DFT results

Formula	Space group	Method	Result
orthorhombic NiRh₂O₄	Imma	r2SCAN+U	cell volume (28 atoms) 308.0 Å³
rhombohedral HfWC₂	R3̄m	r²SCAN	conventional cell volume (hexagonal axes, Z = 3) 135.1 Å³; volume per atom 11.26 Å³
rhombohedral CsYTe₃O₈	R3̄	r2SCAN+D4	unit cell volume (hexagonal axes) 1338 Å³; number of formula units Z 6
cubic AlGa₃Sb₄	P4̄3m	GGA-PBE	cell volume V 240.5 Å³; number of formula units Z 1
hexagonal MgNi₂In	P6₃/mmc	GGA-PBEsol	unit cell volume 118.8 Å³; number of atoms in the cell 8
tetragonal UPt₂Si₂	I4/mmm	mBEEF	cell volume 161.6 Å³; number of atoms in the cell 10; volume per atom 16.16 Å³
rhombohedral NaCu₃OS	R3m	GGA-PBE	unit cell volume (hexagonal axes) 341.9 Å³; number of formula units Z 3
rhombohedral FeAu₃Cl₆	R3̄	r2SCAN+rVV10	unit cell volume (hexagonal axes) 685.5 Å³; number of atoms in the cell 30; volume per atom 22.85 Å³
Mg3Hg2SeTe4	R3m	GGA-PBEsol	unit cell volume (hexagonal axes) 973.2 Å³; number of formula units Z 3
triclinic C₉H₂₃N₃Si	P1̄	r2SCAN+rVV10	volume of the unit cell 586.8 Å³; number of formula units Z 2
tetragonal KTl₂TaSe₄	I4̄2m	PET-OMat-S (machine-learned potential)	cell volume V (Z = 2) 532.8 Å³
cubic RuIrGa₂	Fm3̄m	HISS	cell volume (Z = 4) 213.3 Å³; volume per atom 13.33 Å³
rock salt LaS	-	GGA-PBE	cell volume V 203.8 Å³; number of atoms in the cell 8
orthorhombic InGaAl₁₀As₁₂	Amm2	SevenNet-l3i5 (machine-learned potential)	unit cell volume (Z = 2) 1158 Å³
rhombohedral In₄AlAs₅	R3m	AM05	volume of the unit cell (hexagonal axes, 30 atoms) 818.1 Å³
monoclinic Li₄Ca₃(CO₃)₅	C2	r²SCAN	volume of the unit cell (54 atoms) 601.6 Å³